Simulation summary

1. Ca4Ni4Si3Ge [R3, no. 146]: DFT-LDA unit cell volume (hexagonal axes) 653.5 Å³, number of formula units Z 3, volume per atom 18.15 Å³
2. Zr2GeSi3N8 [Pm, no. 6]: GGA-PBE unit cell volume 178.7 Å³, number of formula units Z 1
3. Au2CdGeSe2S2 [P1, no. 1]: HSE unit cell volume (8 atoms) 208.4 Å³
4. Y2O3 [Pccn, no. 56]: SevenNet-l3i5 (machine-learned potential) unit cell volume (20 atoms) 302.9 Å³
5. Heusler FeCo2Ge [Fm-3m, no. 225]: GGA-PBEsol unit cell volume (16 atoms) 181.9 Å³
6. Sr5Sn3TeBr14 [Imm2, no. 44]: r²SCAN unit cell volume 1452 Å³, number of atoms in the cell 46
7. HfNiGeSi [Pmn21]: GGA-PBEsol unit cell volume (8 atoms) 117.2 Å³
8. ordered Sn0.25Si0.75O2 [Immm, no. 71]: SevenNet-l3i5 (machine-learned potential) unit cell volume (24 atoms) 218.2 Å³
9. TiP2O6F2 [P-3m1]: SevenNet-l3i5+D3(BJ) (machine-learned potential) unit cell volume (Z = 1) 143.4 Å³
10. CaZn2 [Imma, no. 74]: r²SCAN unit cell volume (12 atoms) 247.4 Å³, volume per atom 20.62 Å³
11. Mn2Sc2S5 [C2/m, no. 12]: r2SCAN+rVV10 unit cell volume (Z = 2) 350.3 Å³
12. PtAgCuIn [Pmmm, no. 47]: SevenNet-l3i5 (machine-learned potential) unit cell volume (4 atoms) 66.28 Å³, volume per atom 16.57 Å³
13. Sr2LaSi [Cmcm]: r²SCAN unit cell volume 648.8 Å³, number of atoms in the cell 16, volume per atom 40.55 Å³
14. In3VO7 [Cmcm]: r²SCAN unit cell volume 526.7 Å³, number of atoms in the cell 44
15. half-Heusler TiNiSi: GGA-PBEsol unit cell volume (12 atoms) 167.9 Å³
16. Mg2Hg6S5Se3 [P3m1]: GGA-PBEsol unit cell volume 416.3 Å³, number of formula units Z 1
17. CuC4N2H4Cl2 [C2/m, no. 12]: HSE06+D3(BJ) unit cell volume (26 atoms) 295.1 Å³, volume per atom 11.35 Å³
18. Co3Ni [Pmma, no. 51]: r²SCAN unit cell volume (8 atoms) 84.96 Å³
19. Fe5Cd [Cmmm, no. 65]: MACE-MPA-0 (machine-learned potential) unit cell volume (12 atoms) 159.1 Å³
20. Cs2MgFe(CN)6 [Fm-3m, no. 225]: r²SCAN unit cell volume (Z = 4) 1120 Å³
21. Ca5Pd24Ag2Tl [Cmmm, no. 65]: r²SCAN unit cell volume (64 atoms) 1062 Å³
22. AuS2Br [C222_1, no. 20]: r2SCAN+D3(BJ) unit cell volume 417.3 Å³, number of atoms in the cell 16
23. wurtzite SiGe: PET-MAD-S 1.6 (machine-learned potential) unit cell volume 85.60 Å³, number of formula units Z 2
24. NaCuAsO4 [I-4]: HSE unit cell volume (Z = 2) 199.8 Å³